Computed values

| crystal | space group | functional | energy relative to the I-42d order [meV/atom] |
|---|---|---|---|
| MgZnSe2 | Pmm2 | PET-MAD-S 1.6 (machine-learned potential) | 4.017 |